DFT results

r²SCAN+U predicts that Nb2CrO6 [C2/c] has a net magnetic moment of 0.00 μB/atom. r²SCAN+U predicts that CuGdO2 [R-3m] has a net magnetic moment of 0.00 μB/atom. r2SCAN meta-GGA predicts that HfMgSc3 [P21/m] has a net magnetic moment of 0.00 μB/atom. r²SCAN+rVV10 predicts that Cu3TeO3F3 [R3] has a net magnetic moment of 0.20 μB/atom. r2SCAN meta-GGA gives Pb8Te [R-3m] a net magnetic moment of 0.00 μB/atom. r2SCAN meta-GGA gives Co3PdNi4 [Cm] a net magnetic moment of 1.11 μB/atom. r2SCAN meta-GGA predicts that Sc2Ni [C2/m] has a net magnetic moment of 0.19 μB/atom. r2SCAN meta-GGA gives Pt3Mn2Sc [C2/m] a net magnetic moment of 0.00 μB/atom.